YCoB2O6 (P2_12_12_1) was studied in PET-MAD, harmonic, at constant volume, on a structure that the potential relaxed and DFT didn't, where its harmonic phonon heat capacity at 298 K calculated with a machine-learned potential equals 148 J/(mol K).
Within r2SCAN+DMFT at 600 K with a fixed double counting, Ti6GaC3 (P2_1/m) is found to have a proportion of states on the magnetic ions at the poorer edge of the DMFT band gap, defined as 0 if the gap is absent or set by a broad band of 0.00 % and an electronic heat capacity coefficient by DMFT of 15.4 mJ/(mol K²).
Within r²SCAN, MnNiP2 (Pmc2_1) is found to have an E_above_hull of 53 meV atom⁻¹, an E_coh of 4.15 eV/atom, a density of states at the Fermi level of 0.35 per eV per atom, a γ_band of 3.32 mJ/(mol K²) and a density ρ of 6.02 g/cm^3.
Ti5Bi (P-62m) was studied in r²SCAN, where its E_above_hull equals 109 meV atom⁻¹, its E_coh equals 4.30 eV/atom, its density of states at the Fermi level equals 0.98 per eV per atom, its γ_band equals 13.92 mJ/(mol K²), its density ρ equals 6.75 g/cm^3 and its heat of formation with spin-orbit effects included equals 0.005 eV/atom.
Na2SO4 (Cmcm) was studied in r²SCAN, where its heat capacity at constant volume (50 K) equals 30.1 J/(mol K), its heat capacity at constant volume (100 K) equals 67.2 J/(mol K), its heat capacity at constant volume (200 K) equals 102.9 J/(mol K), its heat capacity at constant volume (298 K) equals 123.2 J/(mol K), its heat capacity at constant volume (600 K) equals 153.3 J/(mol K) and its heat capacity at constant volume (1000 K) equals 165.9 J/(mol K). In experiments on it, the heat capacity is 129.17 J/(mol K) (III, 298.15 K).
Within PBEsol+DMFT, TaVCo6 (Pmm2) is found to have a coefficient of the T-linear term in the electronic heat capacity of 56.984 mJ/(mol K²).
La2Co15Cu2 (R-3m) was studied in r²SCAN, where its E_above_hull equals 55 meV atom⁻¹, its E_coh equals 4.54 eV/atom, its density of states at the Fermi level equals 0.73 per eV per atom, its γ_band equals 32.7 mJ/(mol K²) and its density ρ equals 8.41 g/cm^3.
Within r²SCAN, MgCu2Ga (Fm-3m) is found to have an E_above_hull of 75 meV atom⁻¹, an E_coh of 3.22 eV/atom, a density of states at the Fermi level of 0.20 per eV per atom, a γ_band of 1.88 mJ/(mol K²) and a density ρ of 6.68 g/cm^3.
Within r2SCAN+rVV10, Zr2Te3 (C2/m) is found to have an E_above_hull of 45 meV atom⁻¹, an E_coh of 4.93 eV/atom, a density of states at the Fermi level of 0.54 per eV per atom, a γ_band of 6.40 mJ/(mol K²), a density ρ of 6.67 g/cm^3 and a heat of formation with spin-orbit effects included of -1.026 eV/atom.
Ag2GeO3 (Cmc2_1) was studied in r²SCAN, where its heat capacity at constant volume (50 K) equals 43.8 J/(mol K), its heat capacity at constant volume (100 K) equals 73.2 J/(mol K), its heat capacity at constant volume (200 K) equals 105.0 J/(mol K), its heat capacity at constant volume (298 K) equals 121.8 J/(mol K), its heat capacity at constant volume (600 K) equals 140.4 J/(mol K) and its heat capacity at constant volume (1000 K) equals 145.8 J/(mol K).
Within PBEsol+DMFT, LaCo2Al (R-3m) (lattice parameters set to LaPd2Al values) is found to have a coefficient of the T-linear term in the electronic heat capacity of 30.940 mJ/(mol K²).
Within r²SCAN, Ni3Zn2Ga (P-3m1) is found to have an E_above_hull of 5 meV atom⁻¹, an E_coh of 3.60 eV/atom, a density of states at the Fermi level of 0.55 per eV per atom, a γ_band of 7.80 mJ/(mol K²) and a density ρ of 8.92 g/cm^3.
Within r²SCAN, Sc5Sb (P-62m) is found to have an E_above_hull of 119 meV atom⁻¹, an E_coh of 4.11 eV/atom, a density of states at the Fermi level of 0.77 per eV per atom, a γ_band of 10.92 mJ/(mol K²), a density ρ of 4.11 g/cm^3 and a heat of formation with spin-orbit effects included of -0.330 eV/atom.
Within PBEsol+DMFT, RuPtCoNi2Al3 (R3m) (1/1 superlattice) is found to have a coefficient of the T-linear term in the electronic heat capacity of 74.472 mJ/(mol K²).
Ba3Sr6Zn (P-3m1) was studied in r²SCAN, where its E_above_hull equals 30 meV atom⁻¹, its E_coh equals 1.86 eV/atom, its density of states at the Fermi level equals 0.64 per eV per atom, its γ_band equals 15.2 mJ/(mol K²) and its density ρ equals 2.95 g/cm^3.
KCr2Se4 (P2/m) was studied in r2SCAN+rVV10, where its E_above_hull equals 26 meV atom⁻¹, its E_coh equals 3.69 eV/atom, its density of states at the Fermi level equals 0.33 per eV per atom, its γ_band equals 5.39 mJ/(mol K²) and its density ρ equals 4.34 g/cm^3.
Sr2Au3As (Imm2) was studied in r2SCAN, harmonic, at constant volume, where its lattice specific heat at 298 K in the harmonic approximation (r2SCAN) equals 146.4 J/(mol K).
Within r²SCAN, ZrAgZn10 (Pmmm) is found to have an E_above_hull of 78 meV atom⁻¹, an E_coh of 2.02 eV/atom, a density of states at the Fermi level of 0.23 per eV per atom, a γ_band of 6.6 mJ/(mol K²) and a density ρ of 7.63 g/cm^3.
Within PBEsol+DMFT, HfNi2P2 (P-3m1) is found to have a coefficient of the T-linear term in the electronic heat capacity of 11.795 mJ/(mol K²).
Within r²SCAN, SrAlF6 (R-3m) is found to have an E_above_hull of 94 meV atom⁻¹, an E_coh of 4.79 eV/atom, a density of states at the Fermi level of 0.49 per eV per atom, a γ_band of 9.20 mJ/(mol K²) and a density ρ of 3.94 g/cm^3.
Within r²SCAN, Pd2PtZn6 (C2/c) is found to have an E_above_hull of 13 meV atom⁻¹, an E_coh of 2.99 eV/atom, a density of states at the Fermi level of 0.22 per eV per atom, a γ_band of 4.59 mJ/(mol K²), a density ρ of 10.52 g/cm^3 and a heat of formation with spin-orbit effects included of -0.456 eV/atom.
Sr3Sn2Ge2 (Immm) was studied in r²SCAN, where its E_above_hull equals 73 meV atom⁻¹, its E_coh equals 3.44 eV/atom, its density of states at the Fermi level equals 0.42 per eV per atom, its γ_band equals 7.00 mJ/(mol K²), its density ρ equals 4.97 g/cm^3 and its heat of formation with spin-orbit effects included equals -0.628 eV/atom.
TaNbC2 (Pmmn) was studied in r²SCAN, where its min. optical phonon freq. at Γ (imag. as negative) equals 99.71 cm-1, its linear CTE α_avg (300 K) equals 5.869 10⁻⁶/K, its Grüneisen γ(300 K) equals 2.060, its Cp at 300 K equals 75.52 J/(mol K) and its S(298.15 K) equals 78.60 J/(mol K).
CrCo5 (Cm) was studied in r²SCAN, where its E_above_hull equals 175 meV atom⁻¹, its E_coh equals 4.35 eV/atom, its density of states at the Fermi level equals 0.88 per eV per atom, its γ_band equals 12.48 mJ/(mol K²) and its density ρ equals 8.81 g/cm^3.